First-principles data

compound; space group; functional; unit cell volume (Z = 1) [Å³]; volume per atom [Å³]
trigonal CaF6NaSc; P3; r²SCAN; 100.5; 11.16